First-principles data

r2SCAN+U predicts that Ti5Ge3O16 (space group P-4m2) has a net spin moment of 0.00 Bohr magnetons per atom. r²SCAN predicts that Al2GeO4(OH)2 (space group C2/c) has a net spin moment of 0.00 Bohr magnetons per atom. r²SCAN predicts that LiNpCu2P2 (space group P-3m1) has a net spin moment of 0.66 Bohr magnetons per atom. r²SCAN predicts that CrNiPdPt (space group I-4m2) has a net spin moment of 0.00 Bohr magnetons per atom. HSE06+D3 predicts that Bi3InSe6 (space group R3m) has a net spin moment of 0.00 Bohr magnetons per atom. HSE predicts that the (010) surface of La2ZnIrO6 (space group P21/c) (8.6 Å film) (remark: doubtful: two programs disagree under PBEsol) has a net spin moment of 0.10 Bohr magnetons per atom. r²SCAN predicts that PrEuRuH6 (space group F-43m) (remark: 4f moments left out; the magnetic order is undecided) has a net spin moment of 0.82 Bohr magnetons per atom. r²SCAN predicts that Ta3MnO8 (space group Cm) (remark: not the ground state) has a net spin moment of 0.42 Bohr magnetons per atom. r²SCAN gives Rb3PuO4 (space group P2/c) a net spin moment of 0.00 Bohr magnetons per atom. r²SCAN predicts that Cs2MoBr5 (space group P4/mmm) (remark: not the ground state) has a net spin moment of 0.38 Bohr magnetons per atom. r²SCAN gives Cs3ReH6 (space group Fm-3m) a net spin moment of 0.20 Bohr magnetons per atom. LDA predicts that AgGaI4 (space group I-4) has a net spin moment of 0.00 Bohr magnetons per atom. r²SCAN gives Y2Co5Cu2 (space group R-3m) a net spin moment of 0.71 Bohr magnetons per atom. r²SCAN gives Ba6ZnRu2O12 (space group C2/m) a net spin moment of 0.00 Bohr magnetons per atom. r2SCAN+D3(BJ) predicts that VSn3SSe7 (space group Cm) has a net spin moment of 0.08 Bohr magnetons per atom. r²SCAN predicts that Rb3CdNp2O9 (space group P-3m1) has a net spin moment of 0.00 Bohr magnetons per atom. r²SCAN gives Ba2CrN3 (space group Cmce) a net spin moment of 0.00 Bohr magnetons per atom. r²SCAN predicts that Y3Cr2N6 (space group C2/m) has a net spin moment of 0.00 Bohr magnetons per atom. GGA-PBEsol gives Sc2AsTe (space group P6_3/mmc) a net spin moment of 0.00 Bohr magnetons per atom. r2SCAN+U+rVV10 gives KTiCl3 (space group P1) a net spin moment of 0.00 Bohr magnetons per atom. r²SCAN gives PmAg4Cd (space group F-43m) (remark: 4f moments left out) a net spin moment of 0.00 Bohr magnetons per atom. r²SCAN gives GdSc(BO3)2 (space group R-3) a net spin moment of 0.70 Bohr magnetons per atom. r2SCAN+rVV10 gives In2GaAlAs4 (space group R3m) a net spin moment of 0.00 Bohr magnetons per atom. GGA-PBEsol gives CrNb6O4 (space group P4/mmm) (remark: the magnetic order is undecided) a net spin moment of 0.17 Bohr magnetons per atom.